First-principles data

crystal; space group; method; remark; result
ordered NaVBr2.5Cl0.5; Amm2; DFT-PBEsol; "not the ground state; doubtful: two programs disagree under PBEsol"; cell volume V (20 atoms) 557.4 Å³
CaTaIr2Al; I-4m2; HSE12s; -; "cell volume V 191.2 Å³; number of formula units Z 2; volume per atom 19.12 Å³"
Ti12Pb2TlSn; P-6m2; DFT-r2SCAN; -; cell volume V (Z = 1) 291.1 Å³
InS; Fm-3m; DFT-PBEsol; -; cell volume V (8 atoms) 174.3 Å³
Ni4GeSi; P4/mmm; AM05; -; "cell volume V 75.27 Å³; number of formula units Z 1; volume per atom 12.54 Å³"
Be4CdSe2Te3; R3m; DFT-PBEsol; -; "cell volume V (hexagonal axes) 664.4 Å³; number of atoms in the cell 30"
Sc2Te5O13; P-1; r2SCAN+rVV10; -; cell volume V (Z = 2) 559.6 Å³
RbLuF4; P21/c; DFT-r2SCAN; -; "cell volume V 400.1 Å³; number of formula units Z 4"